1. chromium tetrafluoride [Fdd2]: r²SCAN+rVV10 (remark: the magnetic order is undecided) magnetic moment per formula unit 2.0 μB
2. VSn2S5Se [Cm]: HSE06+D3(BJ) (remark: another spin order may be lower) M_tot 1.00 μB per formula unit
3. RbKMnBr5 [Pmmm]: r²SCAN+U total spin moment 0.00 μB/formula unit
4. PtPdNi4 [F-43m]: vdW-DF-cx (remark: doubtful) net magnetic moment 3.02 μB/formula unit
5. SiO(SO3) [Pna21]: r²SCAN+rVV10 net moment per formula unit 0.00 μB
6. Fe3NbV2(PO4)6 [R3]: r²SCAN+U magnetic moment 5.00 μB per formula unit
7. CsRb2IrO4 [I-4m2]: SCAN+rVV10 (remark: another spin order may be lower) total magnetic moment 2.0 μB per formula unit
8. Cd31RuSe32 [P1]: r²SCAN magnetic moment 0.00 μB/formula unit
9. hafnium molybdate [P-3m1]: r²SCAN net moment m per formula unit 0.00 Bohr magnetons
10. Co3Te2Se2 [C2/m]: r²SCAN total spin moment 0.00 μB/formula unit
11. Zn2HfO(PO4)2 [I4cm]: r²SCAN total magnetic moment per formula unit 0.00 μB
12. RuCo2Ni [Cm]: rSCAN (remark: another spin order may be lower) magnetic moment 4.97 μB/formula unit
13. rhombohedral lead phosphate: GGA-PBE magnetic moment per formula unit 0.00 μB
14. Au7Mn2 [P-31m]: HSE (remark: not the ground state) total spin moment per formula unit 9.20 μB
15. Fr2MnTeO6 [C2/m]: r²SCAN+U net magnetic moment 0.00 μB per formula unit
16. Cd3SnP2Se2 [P-4m2]: r²SCAN net magnetic moment 0.00 μB/formula unit
17. NiAs-type vanadium monotelluride: r²SCAN+rVV10 net magnetic moment 0.00 μB per formula unit
18. FePdNi [P-6m2]: GGA-PBEsol (remark: another spin order may be lower) magnetic moment 3.79 μB per formula unit
19. KMnHO [I212121]: r²SCAN+rVV10 net magnetic moment 0.00 μB per formula unit
20. Ir3Fe4 [I4/mmm]: GAM (remark: another spin order may be lower) magnetic moment 13.53 μB/formula unit
21. K2Mn(SO4)F3 [Pbcn]: r²SCAN+U net magnetic moment 0.00 μB per formula unit
22. Ra2AcBiO6 [R-3]: r²SCAN net magnetic moment 0.00 μB per formula unit
23. PdCoB [Fmmm]: GGA-PBEsol (remark: another spin order may be lower) net magnetic moment 1.04 μB/formula unit
24. Mn2SSe [I41/amd]: PBEsol+SOC (remark: not the ground state) magnetic moment 9.41 μB/formula unit
25. Cu6HfTaTe7I [R3m]: r²SCAN+rVV10 net moment 0.00 μB/formula unit
26. Ce2RhGe3 [Pmm2]: r²SCAN net moment m per formula unit 0.9 Bohr magnetons
27. KSrOsO4 [P4/nmm]: r²SCAN magnetic moment 0.00 μB per formula unit
28. CoPd2Pt4 [R3m]: r²SCAN (remark: another spin order may be lower) magnetic moment 3.42 μB/formula unit
29. La5Th3Ge6 [R3]: r²SCAN net moment m per formula unit 0.00 Bohr magnetons
30. Ge2Te [Cmcm]: r²SCAN+rVV10 net moment m per formula unit 0.00 Bohr magnetons
31. Rb3Eu(BO3)2 [Pnnm]: r²SCAN net moment 6.0 μB/formula unit
32. Sn3VMo3SbO16 [P21/m]: r²SCAN total magnetic moment 0.00 μB per formula unit